Computed values

With r2SCAN, we obtain for MgB6H5 (Imma) a unit cell volume of 1989 Å³ and a number of atoms in the cell of 96. With r2SCAN, we obtain for zinc-blende AlAs (F-43m) a unit cell volume of 182.9 Å³ and a number of atoms in the cell of 8.